Formula, Symmetry, System, Theory, Remark, Result
Zn4O(AsO4)2, "P2_1/c, No. 14", "Al incorporated on the Zn sublattice (Al_Zn), 4e site at (0.4, 0.02, 0.85), most favorable growth conditions for the defect", r²SCAN with HSE06 band edges, -, formation energy with the Fermi level at midgap -0.09 eV
CaMoTeO6, "P-42_1m, No. 113", -, r²SCAN, -, V/N 14.4 A^3/atom
a-Hf0.66Al0.19Zr0.15O0.76N0.76, -, -, r²SCAN, a learned potential made the glass, static dielectric constant ε0 22.7
TbVB4, Pbam, -, r²SCAN, -, product of resistivity and electron mean free path along the least favourable axis 67.0 ×10⁻¹⁶ Ω m²
LaYBi, "P4/nmm, No. 129", -, r²SCAN+rVV10, -, single-crystal elastic constant C11 86.4 GPa; single-crystal elastic constant C12 45.1 GPa; single-crystal elastic constant C13 33.4 GPa; single-crystal elastic constant C33 108 GPa; single-crystal elastic constant C44 24.3 GPa; single-crystal elastic constant C66 42.5 GPa
CsMnZr6I14, "Cmce, No. 64", -, r²SCAN+rVV10, -, energy separation between the two highest valence bands 0.00 eV
Na2TiTeO6, "R3, No. 146", "-2.4% (0001) biaxial strain, out-of-plane dimension fixed", MACE-MPA-0 (machine-learned potential), -, lowest optical-branch frequency at the BZ center (negative for an imaginary mode) 147.2 cm⁻¹
Y3Cu4Sn4, "Immm, No. 71", "(011) face, top layer YCu, then Sn", r²SCAN, -, Δz of surface Cu (positive away from the slab center) -0.75 Å; Δz of surface Y (positive away from the slab center) -0.25 Å
Ti4RhN2, Cmcm, -, r²SCAN, -, imaginary part of the interband dielectric function at 0.5 eV 60; imaginary part of the interband dielectric function at 0.75 eV 47; imaginary part of the interband dielectric function at 1 eV 34; imaginary part of the interband dielectric function at 1.25 eV 39; imaginary part of the interband dielectric function at 1.5 eV 32; imaginary part of the interband dielectric function at 2 eV 19
paulmooreite (Pb2As2O5), -, T/K = 300, r²SCAN, -, 50% quantile of the κL-weighted phonon frequency distribution 25 cm⁻¹; 90% quantile of the κL-weighted phonon frequency distribution 75 cm⁻¹
K4InBr5, I4/m, -, MS-B86bl, -, harmonic mean of the directional hole effective masses 0.822 mₑ
C6H4N2S3, "Cc, No. 9", -, r²SCAN+rVV10, -, mean atoms-in-molecules (AIM) basin volume for C 10.2 Å^3; mean atoms-in-molecules (AIM) basin volume for H 5.8 Å^3; mean atoms-in-molecules (AIM) basin volume for N 15.9 Å^3; mean atoms-in-molecules (AIM) basin volume for S 24.2 Å^3
10H-ZnS, P63mc, "Cu on Zn's site, site 2b at 1/3 2/3 0.4", r²SCAN with HSE06 band edges, -, number of singly occupied orbitals in the 0 charge state 1; number of singly occupied orbitals in the -1 charge state 0.00
CsPd2S3, R-3m, -, r²SCAN+rVV10, -, heat of formation -0.75 eV per atom
LuAlO3, Pnma, -, r²SCAN, -, bulk modulus of elasticity 221 GPa
alpha-MoGe2, -, T/K = 600, r²SCAN, "metallic, and in good metals electrons carry most of the heat; the lattice part leaves out scattering by electrons, so may be too high", a-axis κph within one 100 nm crystallite 6.1 W/m·K; intragranular κ_lat along the b axis (grain size 100 nm) 6.7 W/m·K; κL along c in a single 100 nm grain 5.6 W/m·K